Calculated properties

According to HSE06, H at an interstitial site (H_i) in beta-Ba2TiO4 has a transition level above valence band (+1/-1) of 3.93 eV and a transition level below conduction band (+1/-1) of 1.83 eV.

At the r2SCAN level, Ca2Rh5Ge4 (Fmmm, no. 69) shows an absorption of a small sphere in water (400 to 700 nm) of 21 μm²/μm³ and an absorption of a small sphere in water (700 to 1350 nm) of 4.9 μm²/μm³.

At the r²SCAN+rVV10 level, PtGeS4 (C2/m, no. 12) (at a temperature of 300 K) shows a lattice thermal conductivity (a) of 3.7 W/(m K), a lattice thermal conductivity (b) of 34 W/(m K) and a lattice thermal conductivity (c) of 32 W/(m K).

At the a dielectric-dependent hybrid with spin–orbit coupling level, a β-(Al0.625Ga0.375)2O3/β-AlGaO3 heterostructure on a (001) β-(Al0.625Ga0.375)2O3 substrate shows an electron barrier from the first layer into the second of -0.221 eV, a calculated first layer's gap of 6.701 eV and a calculated second layer's gap of 6.410 eV.

According to HSE12s, a TaNi4Al5(110) slab (P4/mmm, no. 123) (thickness t = 6.0 Å) (remark: doubtful: it includes the strain energy of another functional's geometry) has a surface energy of 2.0 J/m2.

According to r²SCAN with spin–orbit coupling, orthorhombic Ag2SO4 (Fddd) has a undoped Seebeck coefficient (a, 900 K) of -590 μV/K, a undoped Seebeck coefficient (b, 900 K) of -785 μV/K and a undoped Seebeck coefficient (c, 900 K) of -713 μV/K.

According to r²SCAN+rVV10, pilsenite (Bi4Te3) has a density of 8.32 g/cm³, an energy above competing phases of -8 meV/atom, a cohesive energy of 2.71 eV/atom and a states at Fermi level of 0.02 per eV per atom. As measured, it has a density of 8.45 g/cm³ (pilsenite).

According to r²SCAN+U, CoMnB2O5 (P-1, no. 2) has an electron density of states mass of 28 m_e, an effective density of conduction states at 300 K of 3.8e+21 per cm³, a distance to the next conduction band of its spin of 0.02 eV, a hole mass of 6.5 m_e, a hole density of states mass of 9.9 m_e and an effective density of valence states at 300 K of 7.9e+20 per cm³.

At the r²SCAN with HSE06 band edges level, Sr-site Y (Y_Sr) in Sr2O(CN2) (R-3m, no. 166) (growth conditions giving the lowest defect formation energy) (remark: further charges may be stable) shows a formation energy with Fermi level in mid gap of -0.07 eV.

According to r2SCAN, α-quartz-type BeF2 (at a temperature of 300 K) has a frequency below which heat is carried (90%) of 458 cm-1.

At the r²SCAN+rVV10 level, K2SrInAs2 (Pmc2_1, no. 26) shows a daylight through a 10 nm film of 49 %, a width of hyperbolic range of 0.50 eV and a mean interband ε2 from 800 to 2500 nm of 3.5.

According to rev-vdW-DF2, ordered Ga0.25Al0.75P0.5Sb0.5 (P-4m2, no. 115) (uniaxial strain ∥ [001]: +1%) has an energy relative to the unstrained cell of 0.517 meV/atom and a uniaxial stress, positive in tension of 0.651 GPa.

According to r2SCAN, Y7ScO12 (C2/c, no. 15) has an electrons per atom (filled shells, Y 4d) of 1.2, a band centre from the valence band top (filled shells, Y 4d) of -1.95 eV, an electrons per atom (filled shells, Sc 3d) of 1.1, a band centre from the valence band top (filled shells, Sc 3d) of -1.88 eV, an electrons per atom (filled shells, O 2p) of 4.9 and a band centre from the valence band top (filled shells, O 2p) of -1.39 eV.

According to r2SCAN, ZrCu7In5 (Imm2) has a wavelength (dip in reflectance) of 510 nm and a reflectance (dip in reflectance) of 52 %.

At the r²SCAN+rVV10 shifted to the HSE06 gap level, C16H11BrO2 (P-1) shows a refractive index at long wavelengths of 1.87, an electronic permittivity of 3.48, a refractive index at 589 nm of 1.94, a birefringence at long wavelengths of 0.246, a birefringence at 589 nm of 0.287 and a Abbe number of 16.

According to r2SCAN, ordered Sr0.5Ca0.5Ir2 (F-43m, no. 216) has a reflectance (450 nm) of 69 %, a reflectance (550 nm) of 73 %, a reflectance (633 nm) of 70 % and a reflectance (650 nm) of 71 %.

According to r²SCAN+rVV10, KZr2Te6 (Amm2, no. 38) has a mean Bader charge (K) of 0.80 e, a mean Bader charge (Zr) of 1.74 e and a mean Bader charge (Te) of -0.71 e.

According to r2SCAN, Au2BiAs (R-3m) has a reflectance (450 nm) of 77 %, a reflectance (550 nm) of 75 %, a reflectance (633 nm) of 77 % and a reflectance (650 nm) of 77 %.

According to PBEsol+U, GdGaO3 (R3c) has a net moment of 1.4 μB/atom.

According to HSE06, Ru2SiP (P4/mmm, no. 123) (remark: doubtful) has a mean Fermi velocity of 6.569 10⁵ m/s.

At the r2SCAN level, Pd9Cu2Sn (P4/mmm) shows a states at the Fermi level per eV per atom of its element (Pd 4d) of 0.97, a states at the Fermi level per eV per atom of its element (Cu 3d) of 0.17, a states at the Fermi level per eV per atom of its element (Sn 5s) of 0.14 and a states at the Fermi level per eV per atom of its element (Sn 5p) of 0.19.

At the r2SCAN level, Mg2PdAg (P4/mmm, no. 123) shows a permittivity at 633 nm (ε1) of -12 and a permittivity at 633 nm (ε2) of 4.1.

At the r²SCAN+rVV10 with HSE06 band edges level, Cd-site Li (Li_Cd) in CdIn4As4Se (R3m, no. 160) (growth conditions giving the lowest defect formation energy) shows a formation energy with Fermi level in mid gap of 0.64 eV.

At the r²SCAN+rVV10 with HSE06 band edges level, P63/mmc Be(10-11) on Ia-3 Lu2O3(110) (remark: this method failed a lab check: a barrier's change between two metals on one substrate) shows an electron barrier of 1.89 eV and a hole barrier of 3.82 eV.